WO<sub>3</sub> (P6<sub>3</sub>22) by r²SCAN50 => calculated energy band gap 5.34 eV [experiment: WO3 (P21/c): band gap 2.7 eV (indirect)]
Zr7O11N2 (P1) by evGW0 => calculated energy band gap 4.98 eV
HfSi<sub>2</sub>O<sub>6</sub> (C2/c) by r2SCAN => calculated energy band gap 6.22 eV
In<sub>6</sub>PSb<sub>5</sub> (C2) by HSE06 => calculated energy band gap 0.32 eV